Simulation summary

Crystal; Space group; Case; Method; Remark; Result; lab value
double perovskite Sr2FeIrO6; C2/m; -; r²SCAN+U; -; "site-projected magnetic moment of Fe 3.92 μB; site-projected magnetic moment of Ir 0.94 μB"; -
Pd13Te2; P-1; -; r2SCAN; -; ΔEf -0.15 eV/atom; -
triclinic C2H10Ga2Ge4N2O12; P-1; -; r²SCAN+rVV10; -; "energy above hull (E_hull) 56 meV/atom; cohesive energy of the solid 4.49 eV/atom; calculated density 3.51 g/cm^3"; -
orthorhombic NaH2AsO4·H2O; P212121; -; r2SCAN; -; "energy above hull (E_hull) 0.0 meV/atom; cohesive energy of the solid 3.83 eV/atom; calculated density 2.73 g/cm^3"; NaH2AsO4(H2O) (orthorhombic): density = 2.535 g/cm³
CdI2 on BiI3; -; -; HSE06 with r²SCAN's spin-orbit shift; -; "calculated band gap Eg of the bottom layer 2.164 eV; calculated band gap Eg of the top layer 3.116 eV"; -
Hf2IrPdSi2; P21/c; 2 + 2 superlattice; HSE06; -; average volume per atom 15.8 Å^3/atom; -
monoclinic NaCaBrCl2; P21/m; -; r²SCAN+rVV10; -; "mh at 15° to [100] 4.6 mₑ; b-axis hole mass mh,b 5.1 mₑ; hole mass 15° off the ab-plane normal 12 mₑ"; -
orthorhombic MgIrSi2; Cmcm; -; r2SCAN; -; ⟨ε2^inter⟩ (800–2500 nm) 20; -
tetragonal Mg8HgBe7Te16; I-4; -; HSEsol; -; average volume per atom 27.7 Å^3/atom; -
(110)-oriented cubic LiMoOsAl surface; F-43m; slab thickness = 8.5 Å; MS-PBEl; -; electron work function 3.92 eV; -
a-Ti-Lu-Zr-O (cation ratio Ti:Lu:Zr = 48:40:12); -; -; r²SCAN with HSE06's shift; a learned potential made the glass; "calculated optical gap E_opt from Tauc extrapolation 4.313 eV; index of refraction at 633 nm 2.207"; -
tetragonal Sc2TiZn3; P4/mmm; -; r2SCAN; -; "shear modulus μ 53.0 GPa; E-modulus 133 GPa; Poisson ratio 0.26; calculated density 5.30 g/cm^3; incompressibility K 91.0 GPa; elastic anisotropy index Aᵁ 1.8"; -
tetragonal Zn2BeS3; P-4m2; -; HSE06; -; "calculated minimum vertical gap between the valence and conduction bands 3.78 eV; calculated density 3.63 g/cm^3; energy above the lowest-energy combination of other phases 38 meV/atom"; -
CsSmSiS4; P212121; Sm on Cs's site, in the growth that favours it most; r²SCAN+rVV10 with HSE06 band edges; further charges may be stable; "defect formation energy of the +2 charge state for EF at the valence band edge -1.57 eV; defect formation energy of the +1 charge state for EF at the valence band edge 0.84 eV; defect formation energy of the 0 charge state for EF at the valence band edge 3.68 eV"; -
monoclinic K3LiMg2Mn2Zn7P8Te; Cm; -; r2SCAN; -; incompressibility 48 GPa; -
Fr2CuAsBr6; Fm-3m; -; r²SCAN+rVV10; -; average electron effective mass 0.26 mₑ; -
PtSi (011) deposited on SrMg2N2 (10-11); -; -; r²SCAN+rVV10; -; "shortest film–substrate distance 1.65 angstrom; interface dipole potential 3.52 eV"; -
monoclinic LaCrO4F; C2/m; -; r2SCAN; -; "frequency of the highest phonon mode 1059 cm-1; highest Γ-point LO phonon wavenumber 1059 cm-1; phonon band centre 358 cm-1; Debye temperature from the mean phonon frequency 687 K; maximum phonon gap 350 cm-1; vibrational energy at 0 K 66.6 meV/atom"; -
YScCSe; P-3m1; -; r2SCAN; -; "CIE L* 68; colour parameter a* -3; b* 5; chroma C* 6"; -
monoclinic Hf3S5Se; Cm; -; r2SCAN; -; hole conductivity effective mass (directional harmonic mean) 0.350 mₑ; -
LaY0.25Sc0.75O3/CaZrO3 heterojunction (substrate: SrZr0.25Sn0.75O3(001)); -; -; a dielectric-dependent hybrid + spin-orbit coupling; this method failed a lab check: barrier for electrons; conduction band step from the first layer to the second layer -0.678 eV; -
SrTiO3; P4mm; holes; r²SCAN + spin-orbit coupling; -; "peak relaxation-time-normalized power factor at 300 K 30 ×10¹⁰ W/(m K² s); peak relaxation-time-normalized power factor at 600 K 64 ×10¹⁰ W/(m K² s); peak relaxation-time-normalized power factor at 900 K 90 ×10¹⁰ W/(m K² s)"; -
orthorhombic Hg3ZnSe2Te2; Pmm2; -; PET-OMAD-S (machine-learned potential); -; ΔEf -0.24 eV/atom; -
monoclinic RbAgIn; P21/m; -; r2SCAN; -; ΔEf -0.12 eV/atom; -
film of a-Si0.8Hf0.2O2 on 4H-SiC; -; -; r²SCAN with hybrid band edges; "a learned potential made the glass; this method failed a lab check: barrier for electrons"; conduction-edge offset (insulator relative to the semiconductor) 2.40 eV; -
YAl2Ge2; P-3m1; -; r2SCAN; -; "Y root mean square displacement (1D RMSD) at 0 K 0.041 angstrom; Al root mean square displacement (1D RMSD) at 0 K 0.055 angstrom; Ge root mean square displacement (1D RMSD) at 0 K 0.042 angstrom"; -
Ti5GaSb3; P63/mcm; -; r2SCAN; -; incompressibility 124 GPa; -
BAs; P63mc; -; r2SCAN; -; ΔEf -0.10 eV/atom; -
orthorhombic SrZrF6 (strontium hexafluorozirconate); Cmme; Zr-site Cr, in the growth environment that most promotes this defect; r²SCAN with HSE06 band edges; -; formation energy for EF in the middle of the band gap 0.80 eV; -
orthorhombic Ni2Pt2Cu; Immm; -; r2SCAN; metallic, and in good metals electrons carry most of the heat; "B/G 2.81; longitudinal speed of sound 4.68 km s⁻¹; transverse sound velocity 2.30 km s⁻¹; average sound speed v_avg 2.59 km s⁻¹; characteristic Debye temperature Θ 329 K; minimal lattice thermal conductivity (k_min) 0.94 W/m-K"; -
amorphous B51Al29Si20 oxide; -; -; r²SCAN with HSE06's shift; a learned potential made the glass; "calculated optical gap E_opt from Tauc extrapolation 7.08 eV; index of refraction at 633 nm 1.514"; -
monoclinic Ca8AuIn2; C2/m; -; r2SCAN; -; "spectral extent of optical hyperbolicity 0.00 eV; ⟨ε2^inter⟩ (800–2500 nm) 33"; -